DFT results

Ba2Ir3AgSn4 (space group #115) | r2SCAN meta-GGA | energy above hull 55 meV/atom | cohesive energy 4.58 eV/atom | states at Fermi level 0.70 per eV per atom | unenhanced Sommerfeld coefficient 16.4 mJ/(mol K²) | density 9.90 g/cm³ | formation energy with spin-orbit coupling -0.430 eV/atom
LaPtAl11 (space group #12) | r2SCAN meta-GGA | energy above hull 79 meV/atom | cohesive energy 4.11 eV/atom | states at Fermi level 0.41 per eV per atom | unenhanced Sommerfeld coefficient 12.6 mJ/(mol K²) | density 4.65 g/cm³ | formation energy with spin-orbit coupling -0.324 eV/atom
Sc6PtZn3 (space group #11) | r2SCAN meta-GGA | energy above hull 75 meV/atom | cohesive energy 3.92 eV/atom | states at Fermi level 0.66 per eV per atom | unenhanced Sommerfeld coefficient 15.4 mJ/(mol K²) | density 5.66 g/cm³ | formation energy with spin-orbit coupling -0.488 eV/atom
RuPtP (space group Pnma) | r2SCAN meta-GGA | energy above hull 0.0 meV/atom | cohesive energy 5.69 eV/atom | states at Fermi level 0.31 per eV per atom | unenhanced Sommerfeld coefficient 2.16 mJ/(mol K²) | density 12.45 g/cm³ | formation energy with spin-orbit coupling -0.552 eV/atom
SrMgNi2In4 (space group #38) | r2SCAN meta-GGA | energy above hull 93 meV/atom | cohesive energy 3.08 eV/atom | states at Fermi level 0.39 per eV per atom | unenhanced Sommerfeld coefficient 7.28 mJ/(mol K²) | density 6.78 g/cm³
AcCuSb2 (space group #129) | r²SCAN+rVV10 | energy above hull 0.0 meV/atom | cohesive energy 4.20 eV/atom | states at Fermi level 0.29 per eV per atom | unenhanced Sommerfeld coefficient 2.68 mJ/(mol K²) | density 8.34 g/cm³ | formation energy with spin-orbit coupling -0.805 eV/atom
Mg2ZnGa (space group #123) | r2SCAN meta-GGA | energy above hull 73 meV/atom | cohesive energy 2.02 eV/atom | states at Fermi level 0.33 per eV per atom | unenhanced Sommerfeld coefficient 3.08 mJ/(mol K²) | density 4.26 g/cm³
Ba12RhAu6 (space group R-3) | r2SCAN meta-GGA | energy above hull 9 meV/atom | cohesive energy 3.21 eV/atom | states at Fermi level 0.61 per eV per atom | unenhanced Sommerfeld coefficient 27.4 mJ/(mol K²) | density 5.98 g/cm³ | formation energy with spin-orbit coupling -0.559 eV/atom